First-principles data

| compound | space group | system | theory | volume per atom [Å³ per atom] |
|---|---|---|---|---|
| monoclinic MgO25Ti14 | C2/c | - | r2SCAN+U | 11.8 |
| TlGaSSe | P3m1 | +0.75% uniaxial strain along [1-100] | HSE06+D3 | 26.2 |